DFT results

Compound & Symmetry & Functional & Result \\
\hline
Cs1 Cu1 Se4 W1 & No. 28 & r2SCAN+rVV10 & cell volume (Z = 2) 471.9 Å³; volume per atom 33.71 Å³ \\
Ba3Pd2As3 & Cmcm & r2SCAN+rVV10 & volume of the conventional unit cell (Z = 4) 865.6 Å³ \\
CaZrSb2Si2 & Imm2 & PBE & volume of the conventional unit cell (12 atoms) 291.0 Å³; volume per atom 24.25 Å³ \\
Ru & No. 225 & PBEsol & volume of the conventional unit cell (4 atoms) 53.48 Å³ \\
AuSbS3 & Cmc21 & HSE06+D3(BJ) & volume of the conventional unit cell 454.9 Å³; number of formula units Z 4; volume per atom 22.75 Å³ \\
ordered GaAs$_{0.8}$Sb$_{0.2}$ & No. 166 & PET-OMAD-S (machine-learned potential) & conventional cell volume (hexagonal axes, 30 atoms) 587.6 Å³ \\
Ag4 Al5 & No. 2 & EAM (force field) & unit cell volume (Z = 1) 150.3 Å³ \\
ordered Sn$_{0.5}$Si$_{0.5}$O$_{2}$ & No. 22 & SevenNet-0+D3(BJ) (machine-learned potential) & volume of the unit cell (48 atoms) 831.8 Å³ \\